Simulation summary

Ca2Pd3PtAs3 (Imm2) / DFT-r2SCAN / cell volume V (Z = 2): 355.1 Å³